Calculated properties

compound & functional & CO surface coverage [ML] \\
\hline
Pt$_3$Sn/Ru/Pt(111) system at a strain of −2% and a temperature of 150 °C & RPBE energies in a Boltzmann average over cells with 0 to 3 CO & 0.00 \\